r2SCAN predicts that TaNbNi2Al4 (Cm) has a calculated electronic band gap of 0.00 eV.
HSE06 + spin-orbit coupling gives the In0.6875Ga0.3125As–In0.375Al0.3125Ga0.3125As0.875Sb0.125 heterointerface grown on InP(001) a conduction band offset ΔE_c (positive if lower in the first layer) of 0.484 eV, a valence band offset ΔE_v (positive if lower in the second layer) of 0.059 eV, a calculated band gap of the first layer of 0.477 eV and a calculated band gap of the second layer of 1.020 eV.
SevenNet-l3i5 (machine-learned potential) predicts that intermetallic MoPt2Au2 (P-3m1) (remark: without LO-TO splitting) has a highest Γ-point phonon frequency of 191 cm⁻¹.
PET-OMat-S (machine-learned potential) predicts that In substituting for Al (site 3 of 4) in GaAlP2 (P3m1) (1 in 16) has a ΔE_sub of 0.94 eV.
r²SCAN+U shifted to the HSE06 gap predicts that RaFe2F7 (P-1) has a calculated E_onset − E_g of 2.19 eV, a direct absorption edge (α = 10 μm⁻¹) of 3.52 eV, an α_direct at λ = 589 nm of 0.00 per μm and an ideal PCE at 0.5 μm absorber thickness (direct transitions only) of 0.5 %.
r²SCAN+rVV10 gives the cadmium beryllium sulfide CdBeS2 (I-42d) a calculated electronic band gap of 2.95 eV.
r2SCAN predicts that intermetallic NbNiAl (Amm2) has a volumetric mass density of 7.02 g/cm³, an energy relative to competing phases of 34 meV/atom, an atomization energy per atom of 5.36 eV per atom and a DOS at the Fermi level of 0.76 per eV per atom.
r2SCAN gives the (01-18) surface of GaSnO2 (R-3m) a WF of 3.69 eV.